Formula, Symmetry, Case, Method, Remark, Result
FInSe, C2/m, p-type carriers, r²SCAN + spin-orbit coupling, -, peak τ-scaled power factor σS²/τ at 300 K 15 ×10¹⁰ W/(m K² s); peak τ-scaled power factor σS²/τ at 600 K 33 ×10¹⁰ W/(m K² s); peak τ-scaled power factor σS²/τ at 900 K 43 ×10¹⁰ W/(m K² s)
As4HfNi3PdTi2, Pm, p-type carriers, HSE06 + spin-orbit coupling, -, peak τ-scaled power factor σS²/τ at 300 K 3.5 ×10¹⁰ W/(m K² s); peak τ-scaled power factor σS²/τ at 600 K 6.6 ×10¹⁰ W/(m K² s); peak τ-scaled power factor σS²/τ at 900 K 6.0 ×10¹⁰ W/(m K² s)
PrTe2Tl, R-3m, p-type carriers, r²SCAN + spin-orbit coupling, "The undoped crystal's own electrons and holes change the coefficient by 10 μV/K or more up to 10¹⁸ per cm³ at 900 K, and the second set's often at heavier doping and lower temperature too. Those values hang on the gap, and on giving electrons and holes the same relaxation time. r2SCAN usually makes a gap too narrow. In the DFT code and without spin-orbit coupling, HSE06 gives these bands a gap of 0.95 eV", peak τ-scaled power factor σS²/τ at 300 K 1.8 ×10¹⁰ W/(m K² s); peak τ-scaled power factor σS²/τ at 600 K 5.0 ×10¹⁰ W/(m K² s); peak τ-scaled power factor σS²/τ at 900 K 10 ×10¹⁰ W/(m K² s)
BeCd3Te4, P-43m, electrons in the conduction band, HSE06 + spin-orbit coupling, -, peak τ-scaled power factor σS²/τ at 300 K 1.4 ×10¹⁰ W/(m K² s); peak τ-scaled power factor σS²/τ at 600 K 4.3 ×10¹⁰ W/(m K² s); peak τ-scaled power factor σS²/τ at 900 K 13 ×10¹⁰ W/(m K² s)
Ag2CuPS4, I-4, electrons in the conduction band, HSE06 + spin-orbit coupling, -, peak τ-scaled power factor σS²/τ at 300 K 6.2 ×10¹⁰ W/(m K² s); peak τ-scaled power factor σS²/τ at 600 K 21 ×10¹⁰ W/(m K² s); peak τ-scaled power factor σS²/τ at 900 K 38 ×10¹⁰ W/(m K² s)
HgIn2S4, Fd-3m, electrons in the conduction band, HSE06 + spin-orbit coupling, -, peak τ-scaled power factor σS²/τ at 300 K 1.3 ×10¹⁰ W/(m K² s); peak τ-scaled power factor σS²/τ at 600 K 3.5 ×10¹⁰ W/(m K² s); peak τ-scaled power factor σS²/τ at 900 K 6.3 ×10¹⁰ W/(m K² s)
ZnAl2SeS3, P1, electrons, r²SCAN + spin-orbit coupling, -, peak τ-scaled power factor σS²/τ at 300 K 8.3 ×10¹⁰ W/(m K² s); peak τ-scaled power factor σS²/τ at 600 K 28 ×10¹⁰ W/(m K² s); peak τ-scaled power factor σS²/τ at 900 K 55 ×10¹⁰ W/(m K² s)
HgMg3Se4, P-43m, electrons in the conduction band, r²SCAN + spin-orbit coupling, -, maximum S²σ/τ at 600 K for abs(S) ≥ 100 μV/K 4.6 ×10¹⁰ W/(m K² s); maximum S²σ/τ at 900 K for abs(S) ≥ 100 μV/K 10 ×10¹⁰ W/(m K² s)
matlockite (ClFPb), P4/nmm, p-type carriers, r²SCAN + spin-orbit coupling, -, peak τ-scaled power factor σS²/τ at 300 K 33 ×10¹⁰ W/(m K² s); peak τ-scaled power factor σS²/τ at 600 K 55 ×10¹⁰ W/(m K² s); peak τ-scaled power factor σS²/τ at 900 K 68 ×10¹⁰ W/(m K² s)
H3NNaO3P, P63, p-type carriers, HSE06 + spin-orbit coupling, "The holes are so heavy that they may hop rather than move in bands, which the calculation assumes", peak τ-scaled power factor σS²/τ at 300 K 6.1 ×10¹⁰ W/(m K² s); peak τ-scaled power factor σS²/τ at 600 K 5.1 ×10¹⁰ W/(m K² s); peak τ-scaled power factor σS²/τ at 900 K 3.8 ×10¹⁰ W/(m K² s)
Cu2MgSe3SiTe, Cm, electrons in the conduction band, r²SCAN + spin-orbit coupling, -, peak τ-scaled power factor σS²/τ at 300 K 3.6 ×10¹⁰ W/(m K² s); peak τ-scaled power factor σS²/τ at 600 K 14 ×10¹⁰ W/(m K² s); peak τ-scaled power factor σS²/τ at 900 K 28 ×10¹⁰ W/(m K² s)
F2O4Pb2Se, C2/c, p-type carriers, HSE06 + spin-orbit coupling, -, peak τ-scaled power factor σS²/τ at 300 K 9.0 ×10¹⁰ W/(m K² s); peak τ-scaled power factor σS²/τ at 600 K 17 ×10¹⁰ W/(m K² s); peak τ-scaled power factor σS²/τ at 900 K 24 ×10¹⁰ W/(m K² s)
Cu2O, Cmcm, holes, r²SCAN + spin-orbit coupling, "The undoped crystal's own electrons and holes change the coefficient by 10 μV/K or more up to 10¹⁸ per cm³ at 600 K and up to 10¹⁹ at 900 K, and the second set's often at heavier doping and lower temperature too. Those values, of which some even have their sign reversed, hang on the gap, and on giving electrons and holes the same relaxation time. r2SCAN usually makes a gap too narrow. HSE06 gives these bands a gap of 1.89 eV", peak τ-scaled power factor σS²/τ at 300 K 29 ×10¹⁰ W/(m K² s); peak τ-scaled power factor σS²/τ at 600 K 61 ×10¹⁰ W/(m K² s); peak τ-scaled power factor σS²/τ at 900 K 79 ×10¹⁰ W/(m K² s)
C6H12Cl2GeSe2, Cmc21, electrons in the conduction band, HSE06 + spin-orbit coupling, -, peak τ-scaled power factor σS²/τ at 300 K 12 ×10¹⁰ W/(m K² s); peak τ-scaled power factor σS²/τ at 600 K 24 ×10¹⁰ W/(m K² s); peak τ-scaled power factor σS²/τ at 900 K 31 ×10¹⁰ W/(m K² s)
Ba3P2S8, P-3m1, p-type carriers, r²SCAN + spin-orbit coupling, -, maximum S²σ/τ at 300 K for abs(S) ≥ 100 μV/K 5.8 ×10¹⁰ W/(m K² s)
B2C2Mg, Cmce, p-type carriers, r²SCAN + spin-orbit coupling, "The undoped crystal's own electrons and holes change the coefficient by 10 μV/K or more up to 10¹⁸ per cm³ at 900 K, and the second set's often at heavier doping and lower temperature too. Those values hang on the gap, and on giving electrons and holes the same relaxation time. r2SCAN usually makes a gap too narrow. HSE06 gives these bands a gap of 1.85 eV", peak τ-scaled power factor σS²/τ at 300 K 22 ×10¹⁰ W/(m K² s); peak τ-scaled power factor σS²/τ at 600 K 69 ×10¹⁰ W/(m K² s); peak τ-scaled power factor σS²/τ at 900 K 110 ×10¹⁰ W/(m K² s)